First-principles data

Task: estimate the r²SCAN+rVV10 result for ScSn6Te8 (R-3, No. 148).
Answer: magnetic moment per formula unit 0.00 μB

Task: estimate the DFT (r2SCAN) result for GdIrB2 (Pnma) (remark: the magnetic order is undecided).
Answer: magnetic moment per formula unit 7.0 μB

Task: estimate the DFT (r2SCAN) result for NaSeO3 (P21/m, No. 11).
Answer: magnetic moment per formula unit 0.00 μB

Task: estimate the DFT-PBE result for NaMg2MnTe4 (Pmn21, No. 31).
Answer: magnetic moment per formula unit 4.0 μB

Task: estimate the DFT-PBE result for Li5N2H2(NH2) (P1).
Answer: magnetic moment per formula unit 0.00 μB

Q: What does r²SCAN+U give for Ba2NbVO6 (I4/mmm, No. 139)?
A: The magnetic moment per formula unit is 0.00 μB.

Q: What does DFT (r2SCAN) give for NaAg3Bi2O6 (P-6c2, No. 188)?
A: The magnetic moment per formula unit is 0.00 μB.

Task: estimate the DFT (r2SCAN) result for BaAl2 (P63/mmc, No. 194).
Answer: magnetic moment per formula unit 0.00 μB

Task: estimate the PBEsol+SOC result for Mn3Pt (Pm-3n, No. 223) (remark: another spin order may be lower).
Answer: magnetic moment per formula unit 9.89 μB

Task: estimate the r²SCAN+rVV10 result for LuSbS3 (Pnma, No. 62).
Answer: magnetic moment per formula unit 0.00 μB

Task: estimate the DFT (r2SCAN) result for LaSnGe (Cmcm).
Answer: magnetic moment per formula unit 0.00 μB

Task: estimate the DFT-PBEsol result for MgAlGe (P4/nmm).
Answer: magnetic moment per formula unit 0.00 μB

Task: estimate the r²SCAN+D4 result for (SO2)(SOF2) (P-1).
Answer: magnetic moment per formula unit 0.00 μB

Q: What does DFT (r2SCAN) give for Cs3CoS3 (P63/m)?
A: The magnetic moment per formula unit is 0.00 μB.

Q: What does RPBE give for MnFe2Ni9 (P4/mmm, No. 123)?
A: The magnetic moment per formula unit is 14.69 μB.

Q: What does DFT (r2SCAN) give for CsNbN2 (Fd-3m, No. 227)?
A: The magnetic moment per formula unit is 0.00 μB.

Task: estimate the r²SCANh result for ZnWO4 (zinc tungstate) (P2/c, No. 13).
Answer: magnetic moment per formula unit 0.00 μB

Q: What does DFT (r2SCAN) give for Ir9HgAl8 (P4/nmm, No. 129)?
A: The magnetic moment per formula unit is 0.00 μB.

Task: estimate the DFT (r2SCAN) result for half-Heusler TiCoSb (F-43m).
Answer: magnetic moment per formula unit 0.00 μB

Task: estimate the DFT (r2SCAN) result for Sm3Os4Ge13 (Pm-3n, No. 223) (remark: 4f moments left out).
Answer: magnetic moment per formula unit 0.00 μB

Q: What does r²SCAN+rVV10 give for Pd7Se2 (P21/c, No. 14)?
A: The magnetic moment per formula unit is 0.00 μB.

Q: What does DFT-PBEsol give for Fe2PtCo (Pmmm, No. 47) (remark: another spin order may be lower)?
A: The magnetic moment per formula unit is 7.38 μB.

Task: estimate the DFT (r2SCAN) result for Y3Pd20Si6 (Fm-3m, No. 225).
Answer: magnetic moment per formula unit 0.00 μB

Task: estimate the DFT (r2SCAN) result for MgMn8Al5S (I4/mmm, No. 139).
Answer: magnetic moment per formula unit 0.00 μB

Task: estimate the DFT (r2SCAN) result for LiTaOF4 (C2, No. 5).
Answer: magnetic moment per formula unit 0.00 μB

Q: What does r²SCAN+rVV10 give for LaYSi2Te6 (R3, No. 146)?
A: The magnetic moment per formula unit is 0.00 μB.

Q: What does r²SCAN+U give for monoclinic bismuth manganite (C2/c, No. 15)?
A: The magnetic moment per formula unit is 4.0 μB.

Q: What does r²SCAN+rVV10 give for CoC4 (Fmmm, No. 69) (remark: the magnetic order is undecided)?
A: The magnetic moment per formula unit is 0.74 μB.

Q: What does hybrid DFT (HSE06) give for Y2Pt2O7 (Pnma, No. 62)?
A: The magnetic moment per formula unit is 0.00 μB.

Q: What does DFT (r2SCAN) give for NbCo10B3 (Fm-3m)?
A: The magnetic moment per formula unit is 10.87 μB.

Task: estimate the r²SCAN+rVV10 result for Ba2SrTe4 (C2/m, No. 12).
Answer: magnetic moment per formula unit 0.00 μB

Q: What does DFT (r2SCAN) give for BaIrPdAs2 (I4/mmm, No. 139)?
A: The magnetic moment per formula unit is 0.00 μB.